DFT-r2SCAN predicts that Cr₂Ge (space group P4/nmm) has a total spin moment of 0.00 μB per formula unit.
r2SCAN+rVV10 gives YMnAsTe (space group Pmmn) a magnetic moment of 0.00 μB/formula unit.
DFT (LDA) gives CrHfN₂ (space group I4₁/amd) a total magnetic moment of 2.39 μB per formula unit.
r2SCAN+rVV10 predicts that SeO₂ (selenium dioxide) (space group P6₃/m) has a total spin moment of 0.00 μB per formula unit.
r2SCAN+rVV10 predicts that cubic NO2 (space group Im-3) has a total magnetic moment of 0.00 μB/formula unit.
DFT-r2SCAN gives Mn₃Ga₂O₈ (space group P1̄) (remark: the magnetic order is undecided) a magnetic moment of 11.00 μB per formula unit.
r2SCAN+rVV10 gives Tl2MnO4 (space group P-3m1) a magnetic moment of 0.00 μB per formula unit.
DFT-r2SCAN predicts that Cd2Zn3O5 (space group P3m1) has a total spin moment of 0.06 μB/formula unit.
DFT-r2SCAN gives Hf₈C₃N₂ (space group C2/m) a net moment of 0.00 μB per formula unit.
optB86b-vdW gives TiGeTe (space group P4/nmm) a total spin moment per formula unit of 0.00 μB.
DFT-r2SCAN gives Ba₃Zr₂Se₂S₅ (space group P4₂/mnm) a magnetic moment per formula unit of 0.00 μB.
HSE06+D3 gives PdPtBr4 (space group R-3) a magnetic moment of 0.00 μB per formula unit.